Computed values

At the PBE level, Cr₂CeB₆ (space group Immm) shows a cell volume V (Z = 2) of 166.9 Å³.
At the PBE+D3+SOC level, hexagonal silver oxide shows a unit-cell volume (Z = 1) of 42.58 Å³.
At the PET-MAD-S 1.6 (machine-learned potential) level, SnSc₄C₂Se (space group P-6m2) shows a unit-cell volume of 138.5 Å³, a number of atoms in the cell of 8 and a volume per atom of 17.31 Å³.
At the r2SCAN level, Ru₇TaTi₆ (space group R-3) shows a cell volume V (hexagonal axes) of 613.6 Å³ and a number of atoms in the cell of 42.
At the vdW-DF-cx level, 1T-HfTe2 (space group P-3m1) shows a unit-cell volume of 86.70 Å³ and a number of atoms in the cell of 3.
According to PET-OMAD-S (machine-learned potential), Hf3TiIn (space group Cmcm) has a cell volume (Z = 4) of 409.1 Å³.
According to r2SCAN+U, orthoferrite SmFeO₃ (space group Pnma) has a unit cell volume (20 atoms) of 233.8 Å³ and a volume per atom of 11.69 Å³.
At the r2SCAN level, Al₄ZnNi₁₅ (space group P4/mmm) shows a unit cell volume of 219.6 Å³ and a number of formula units Z of 1.